{"compound": "CaIr₂P₂", "space_group": "P3₂21, trigonal", "system": "hole carriers", "method": "HSE06+SOC", "highest power factor normalised by the relaxation time at 300 K [×10¹⁰ W/(m K² s)]": 16, "highest power factor normalised by the relaxation time at 600 K [×10¹⁰ W/(m K² s)]": 30, "highest power factor normalised by the relaxation time at 900 K [×10¹⁰ W/(m K² s)]": 38}